V2CoSi (space group Ama2) | r²SCAN | site moments (Co): 0.85 μB
V2MnNiIr2Al2 (space group P-4m2) | r²SCAN | site moments (V): 1.15 μB | site moments (Mn): -2.87 μB | site moments (Ni): 0.64 μB
V$_2$TaSe$_6$ (space group C2/m, No. 12) | r2SCAN+rVV10 | site moments (Ta): 0.10 μB
RuCoFe$_{14}$ (space group Cmmm, No. 65) | r²SCAN | site moments (Co): 1.94 μB | site moments (Ru): 0.81 μB
AlNpF6 (space group Fm-3m) | r²SCAN | site moments (Np): 3.46 μB
PdCrAs (space group P-62m, No. 189) | r²SCAN | site moments (Cr): 3.05 μB | site moments (Pd): -0.06 μB
BiPdF6 (space group Fm-3m) | r²SCAN | site moments (Pd): 0.76 μB
FeK$_4$P$_2$S$_8$ (space group P-1, No. 2) | r2SCAN+rVV10 | site moments (Fe): 1.94 μB
Y6CoIn2 (space group Fm-3m) | r²SCAN | site moments (Y): 0.13 μB | site moments (Co): -0.40 μB
C$_5$H$_{10}$Cl$_3$MoO$_2$ (space group P-1, No. 2) | r2SCAN+rVV10 | site moments (Mo): 0.36 μB
Co$_{12}$SrB$_6$ (space group R-3m, No. 166) | r²SCAN | site moments (Sr): -0.04 μB | site moments (B): -0.08 μB
CH$_6$O$_8$P$_2$Pu (space group P2$_1$/c, No. 14) | r2SCAN+rVV10 | site moments (Pu): 3.55 μB
UKRb$_2$F$_6$ (space group P2$_1$/c, No. 14) | r2SCAN+U | site moments (U): 2.48 μB
AmLiCs$_2$Br$_6$ (space group Fm-3m, No. 225) | r2SCAN+rVV10 | site moments (Am): 5.83 μB
Tl6RuO6 (space group R-3) | r²SCAN | site moments (Ru): 1.16 μB | site moments (O): 0.05 μB
InBa$_2$Si (space group Amm2, No. 38) | r²SCAN | site moments (In): 0.06 μB
RuCs$_3$Cl$_6$ (space group C2/m, No. 12) | r2SCAN+rVV10 | site moments (Ru): 0.74 μB
TaMgF$_6$ (space group P-1, No. 2) | r²SCAN | site moments (Ta): 0.40 μB
K4CeY3Se8 (space group R-3m) | r2SCAN+rVV10 | site moments (Ce): 1.01 μB
V$_{11}$NiSr$_2$O$_{22}$ (space group Pm, No. 6) | r2SCAN+U | site moments (Ni): -1.61 μB
NiFe$_4$ (space group I4/m, No. 87) | r²SCAN | site moments (Fe): 2.88 μB | site moments (Ni): 1.00 μB
Rh$_4$NiCo$_3$ (space group I4/mmm, No. 139) | r²SCAN | site moments (Ni): 0.96 μB | site moments (Rh): 0.96 μB
V$_2$CuSrO$_7$ (space group Pnma, No. 62) | r²SCAN | site moments (Cu): 0.68 μB
NpTl$_2$Br$_2$Cl$_4$ (space group C2/m, No. 12) | r2SCAN+U | site moments (Np): 2.89 μB